Calculated properties

r2SCAN+rVV10 gives SrSiH2 (P21/m, no. 11) a volume of the unit cell (8 atoms) of 123.8 Å³.